Computed values

Compound	Symmetry	Functional	Result
Fe₄NbSi₂	P4₂/mnm	r2SCAN meta-GGA	cell volume V 178.1 Å³; number of formula units Z 2
CdMnTe2	P-3m1	PET-OMat-S (machine-learned potential)	volume of the unit cell (4 atoms) 107.1 Å³; volume per atom 26.78 Å³
Ho2Ge2O7	P41212	r2SCAN meta-GGA	unit cell volume (44 atoms) 567.6 Å³
NiFeZr₂Hf₂As₂	Pm	r2SCAN+rVV10	unit cell volume (8 atoms) 137.9 Å³; volume per atom 17.24 Å³
Ag7In3	C2/m	r2SCAN+D3(BJ)-ATM	unit cell volume 368.4 Å³; number of atoms in the cell 20; volume per atom 18.42 Å³
Al₄RhCaSi₂	P4/mmm	PET-OMat-S (machine-learned potential)	conventional cell volume 145.2 Å³; number of atoms in the cell 8
ZrSeI	Pmmn	r2SCAN+rVV10	unit cell volume 173.6 Å³; number of formula units Z 2; volume per atom 28.94 Å³
PtSe	F-43m	GFN1-xTB (tight binding)	cell volume V (8 atoms) 189.1 Å³; volume per atom 23.63 Å³